Calculated properties

Calculations on ZrW2B2 [I4/mmm] with PBEsol (remark: doubtful: the cell is unstable against strain in DFT) yield a C11 of 284.6 GPa, a C12 of 375.1 GPa, a C13 of 133.5 GPa, a C33 of 500.0 GPa and a C44 of 155.9 GPa.
Calculations on NaBrF2 [R-3m] with SOGGA (remark: doubtful: the cell is unstable against strain in DFT) yield a C11 of 37.68 GPa, a C12 of 13.65 GPa, a C13 of 20.93 GPa, a C33 of 71.23 GPa and a C44 of -5.76 GPa.
Calculations on inverse spinel NiFe2O4 [Imma] with HSEsol (remark: in the model cell's axes, which needn't be the real crystal's) yield a C11 of 342 GPa, a C12 of 142 GPa, a C13 of 163 GPa, a C33 of 293 GPa, a C44 of 88.8 GPa and a C66 of 65.6 GPa.
Calculations on LiN3 [C2/m] with PBE (remark: from a calculation that gave no moduli) yield a C11 of 54.2 GPa, a C12 of 19.7 GPa, a C13 of 10.5 GPa, a C33 of 139 GPa, a C44 of 1.1 GPa and a C66 of 13.3 GPa.
With PBEsol, we obtain for SrPdBi2O6 [R3] (remark: doubtful: the cell is unstable against strain in DFT) a C11 of 146.9 GPa, a C12 of 135.1 GPa, a C13 of 76.31 GPa, a C33 of 107.5 GPa and a C44 of 37.86 GPa.
Calculations on Ga2AlN2Sb [P3m1] with PET-MAD-S 1.6 (machine-learned potential) yield a C11 of 207.7 GPa, a C12 of 91.48 GPa, a C13 of 5.61 GPa, a C33 of 119.2 GPa and a C44 of -0.51 GPa.
With PET-OMAD-S (machine-learned potential), we obtain for CaTl2MoWO8 [R3m] a C11 of 58.44 GPa, a C12 of 25.76 GPa, a C13 of 35.91 GPa, a C33 of 105.5 GPa and a C44 of -18.67 GPa.